Formula & Space group & Theory & Result \\
\hline
K₂TiS₃ & C2/c, monoclinic & r2SCAN+rVV10 & energy above hull (E_hull) 0.0 meV per atom; crystal binding energy relative to isolated atoms 4.27 eV atom⁻¹; ρ 2.37 g cm⁻³ \\
Na₂MnIn₂O₆ & C2/m, monoclinic & r2SCAN+U & energy above hull (E_hull) 56 meV per atom; ρ 5.08 g cm⁻³ \\